Task: estimate the hybrid DFT (HSE06) result for BaBeO2 [Fd-3m].
Answer: unit cell volume (Z = 8) 404.2 Å³

Task: estimate the r²SCAN+rVV10 result for ordered Ta0.5Nb0.5As [Imm2].
Answer: unit cell volume 138.6 Å³ and number of atoms in the cell 8

Task: estimate the DFT (PBEsol) result for HgPbSTe [R3m].
Answer: unit cell volume (hexagonal axes) 372.9 Å³ and number of formula units Z 3

Task: estimate the DFT (r2SCAN) result for calcium ferrite-type CaAl2O4 [Pnma].
Answer: unit cell volume (Z = 4) 262.6 Å³

Q: What does DFT (r2SCAN) give for ordered Ga0.5Al0.5Sb [P3m1]?
A: The unit cell volume is 349.8 Å³ and the number of atoms in the cell is 12.

Task: estimate the DFT (r2SCAN) result for Sr2Sc2Se5 [P-1].
Answer: unit cell volume 954.4 Å³, number of formula units Z 4 and volume per atom 26.51 Å³

Task: estimate the DFT (r2SCAN) result for CuMoO4-III [P-1] (remark: not the ground state).
Answer: unit cell volume (Z = 2) 133.4 Å³

Task: estimate the DFT (PBEsol) result for PtCu5 [P-62m].
Answer: unit cell volume (6 atoms) 72.38 Å³

Task: estimate the DFT (r2SCAN) result for Hf9Mo3Re2 [P6_3/mmc].
Answer: unit cell volume 555.2 Å³, number of formula units Z 2 and volume per atom 19.83 Å³

Task: estimate the SevenNet-l3i5+D3(BJ) (machine-learned potential) result for HfSiO4 [I4_1/amd].
Answer: unit cell volume 259.8 Å³ and number of formula units Z 4

Q: What does DFT (PBE) give for ordered Ba0.5Sr0.5TiO3 [P4mm]?
A: The unit cell volume is 128.7 Å³, the number of atoms in the cell is 10 and the volume per atom is 12.87 Å³.

Task: estimate the DFT (r2SCAN) result for ThAl4C4 [P4/n].
Answer: unit cell volume 225.7 Å³ and number of formula units Z 2

Task: estimate the vdW-DF3-opt2 result for stephanite (Ag5SbS4).
Answer: unit cell volume (Z = 4) 823.6 Å³

Q: What does DFT (r2SCAN) give for Fe9Ge3O16 [Pm]?
A: The unit cell volume is 292.6 Å³ and the number of atoms in the cell is 28.

Q: What does B3LYP give for Cu3N [Pm-3m]?
A: The unit cell volume is 58.00 Å³, the number of formula units Z is 1 and the volume per atom is 14.50 Å³.

Q: What does DFT (PBEsol) give for V8Si3Te7 [Amm2]?
A: The unit cell volume is 778.7 Å³ and the number of formula units Z is 2.